formula & space group & theory & band edge's slope at 300 K (valence edge at a fixed lattice) [meV/K] & band edge's zero point shift (valence edge at a fixed lattice) [meV] & band edge's shift at 300 K (valence edge at a fixed lattice) [meV] \\
\hline
orthorhombic MgSiN$_2$ & Pna2$_1$ & r2SCAN & 0.21 & 234 & 264 \\
Cu8GeS6 & Pmn21 & r2SCAN & 0.03 & 21 & 25 \\